DFT results

Within PET-OMat-S (machine-learned potential), monoclinic Rb$_3$NaAg$_2$Bi$_2$ (Pm) is found to have a Hill shear modulus of 4.80 GPa, a VRH Young's modulus of 12.73 GPa, an isotropic Poisson ratio (VRH) of 0.326, a speed of sound (longitudinal, polycrystalline) of 1.947 km/s, an aggregate shear-wave velocity V$_S$ of 0.990 km/s and a Debye temperature from elastic constants of 97.66 K. monoclinic Li$_3$SbSeS$_3$ (Cm) was studied in PET-OMat-S+D3(BJ) (machine-learned potential), where its Hill shear modulus equals 13.79 GPa, its VRH Young's modulus equals 36.38 GPa, its maximum phonon frequency at Γ (simulation cell) equals 416.1 1/cm, its excess enthalpy over a mechanical mixture of I$\bar{4}$2m Li$_3$SbS$_4$ and I$\bar{4}$2m Li$_3$SbSe$_4$ equals 0.790 meV atom⁻¹, its isotropic Poisson ratio (VRH) equals 0.319 and its speed of sound (longitudinal, polycrystalline) equals 4.119 km/s. monoclinic AuVO$_3$ (Cm) was studied in PET-OMAD-S (machine-learned potential), where its Hill shear modulus equals 23.21 GPa, its VRH Young's modulus equals 63.83 GPa, its isotropic Poisson ratio (VRH) equals 0.375, its speed of sound (longitudinal, polycrystalline) equals 4.318 km/s, its aggregate shear-wave velocity V$_S$ equals 1.930 km/s and its Debye temperature from elastic constants equals 258.5 K. Within SevenNet-0+D3(BJ) (machine-learned potential), rhombohedral Ca$_2$InSbO$_6$ (R3) is found to have a Hill shear modulus of 59.56 GPa, a VRH Young's modulus of 155.4 GPa, a stiffness matrix element C11 of 252.2 GPa, a stiffness matrix element C12 of 124.7 GPa, a stiffness matrix element C13 of 88.44 GPa and a stiffness matrix element C33 of 148.1 GPa.